Calculated properties

Within MACE-MPA-0 (machine-learned potential), BaSrRu$_{2}$O$_{6}$ (space group Amm2) is found to have a conventional cell volume of 263.8 Å³, a number of formula units Z of 2 and a volume per atom of 13.19 Å³.
Sr$_{6}$CaHf(BO$_{3}$)$_{6}$ (space group R$\bar{3}$) was studied in r2SCANh, where its conventional cell volume (hexagonal axes) equals 1215 Å³, its number of formula units Z equals 3 and its volume per atom equals 12.66 Å³.
Within HISS, HfGaAl (space group Pmma) is found to have a conventional cell volume of 103.0 Å³ and a number of formula units Z of 2.
Within PBEsol, Co$_{2}$AlGe$_{2}$ (space group P$\bar{3}$m1) is found to have a conventional cell volume of 66.41 Å³, a number of formula units Z of 1 and a volume per atom of 13.28 Å³.
Within PBEsol, YIn$_{2}$AlN$_{4}$ (space group I$\bar{4}$m2) is found to have a conventional cell volume (16 atoms) of 194.3 Å³.
CoIr$_{2}$S$_{5}$ (space group C2/m) was studied in r2SCAN+rVV10, where its conventional cell volume equals 526.4 Å³, its number of formula units Z equals 4 and its volume per atom equals 16.45 Å³.
Ba$_{2}$BiPtO$_{6}$ (space group Fm$\bar{3}$m) was studied in PBEsol, where its conventional cell volume equals 598.4 Å³ and its number of atoms in the cell equals 40.
Within PBEsol, Ga$_{4}$AlP$_{3}$As$_{2}$ (space group F222) (remark: doubtful: it relaxed to a cell whose proportions differ from the given one's by over 8%) is found to have a conventional cell volume of 845.2 Å³, a number of formula units Z of 4 and a volume per atom of 21.13 Å³.
Ba3SiO (space group Imma) was studied in WC, where its conventional cell volume equals 594.0 Å³ and its number of atoms in the cell equals 20.
In$_{4}$AlAs$_{5}$ (space group I$\bar{4}$m2) was studied in PBEsol, where its conventional cell volume equals 541.6 Å³, its number of formula units Z equals 2 and its volume per atom equals 27.08 Å³.
Within MS-B86bl, HfNbCr4 (space group F-43m) is found to have a conventional cell volume (24 atoms) of 335.9 Å³.
Pt$_{3}$AgO (space group P2$_{1}$/c) was studied in r2SCAN, where its conventional cell volume (80 atoms) equals 1166 Å³.
Within MS2, HgAsSb (space group P3m1) is found to have a conventional cell volume of 73.05 Å³ and a number of formula units Z of 1.
Within r2SCAN, InAl5SbAs5 (space group P3m1) is found to have a conventional cell volume of 297.6 Å³ and a number of formula units Z of 1.
LaYSc$_{2}$O$_{6}$ (space group Pm) was studied in SevenNet-l3i5 (machine-learned potential), where its conventional cell volume equals 139.4 Å³ and its number of atoms in the cell equals 10.
Within rev-vdW-DF2, SnSe (tin(II) selenide) (space group Imm2) is found to have a conventional cell volume of 109.3 Å³ and a number of atoms in the cell of 4.
Co$_{4}$GeSi$_{3}$ (space group R3) was studied in GFN1-xTB (tight binding), where its conventional cell volume (hexagonal axes) equals 278.5 Å³ and its number of formula units Z equals 3.
Ir4PdB4 (space group P-1) was studied in r2SCAN, where its conventional cell volume equals 114.8 Å³, its number of atoms in the cell equals 9 and its volume per atom equals 12.75 Å³.
Ba2ZrPbO6 (space group P4/mmm) was studied in PBE, where its conventional cell volume (Z = 1) equals 156.7 Å³ and its volume per atom equals 15.67 Å³.
IrO2 (space group P42/mnm) was studied in SCAN, where its conventional cell volume equals 63.57 Å³ and its number of atoms in the cell equals 6.
Within r2SCAN, MgReN$_{3}$ (space group Cc) is found to have a conventional cell volume (20 atoms) of 344.6 Å³ and a volume per atom of 17.23 Å³.
Within r2SCAN, MnCoB$_{2}$ (space group Amm2) is found to have a conventional cell volume (8 atoms) of 66.00 Å³ and a volume per atom of 8.250 Å³.
β-selenium(IV) oxide was studied in optB86b-vdW, where its conventional cell volume (12 atoms) equals 170.9 Å³.
LaGa$_{6}$Al (space group P4/mmm) was studied in HISS, where its conventional cell volume (8 atoms) equals 159.9 Å³.